Calculated properties

crystal & symmetry & method & volume of the conventional unit cell (Z = 2) [Å³] \\
\hline
monoclinic CoAsO4 & C2/m & HSE06+D3(BJ) & 120.9 \\